Calculated properties

When Li6NBr2Cl (space group #87) is calculated with DFT-r2SCAN, the hull distance is 27 meV/atom, the cohesive energy Ec is 3.10 eV atom⁻¹ and the density is 2.51 g/cm3.